Within r2SCAN+rVV10, GaGeS3 in C2/m is found to have a main component V_zz of the EFG tensor at Ga of -5.37 ×10²¹ V/m², an EFG asymmetry (Ga) of 0.04, a Ga NQCC (absolute value) of 22.2 MHz, a highest ν_NQR(Ga) of 11.1 MHz, a main component V_zz of the EFG tensor at Ge of -0.63 ×10²¹ V/m² and an EFG asymmetry (Ge) of 0.39.